Simulation summary

compound & space group & theory & remark & result \\
\hline
BaMg2Sb2(0001) (P-3m1) with a Mo5Si3(110) (I4/mcm) overlayer & - & r2SCAN+rVV10 with HSE06 band edges & this method failed a lab check: a barrier's change between two metals on one substrate & Ec − EF at the interface 0.512 eV; EF − Ev at the interface 0.654 eV \\
Y3GaN & Pm-3m, No. 221 & AM05 & - & D(E) averaged from about 0.4 eV below to about 0.4 eV above EF 0.372 states/eV per atom \\
NaCl·H2O & Pmma, No. 51 & the Bethe-Salpeter equation for an X-ray absorption spectrum (on r2SCAN's bands) & - & σ_abs at the first Cl K-edge XAS peak (BSE) 0.22 Mb \\
Sr3Ca4Au4 & Immm, No. 71 & DFT-r2SCAN & - & mean Bader charge on strontium atoms 1.30 e; mean Bader charge on calcium atoms 1.23 e; mean Bader charge on gold atoms -2.21 e \\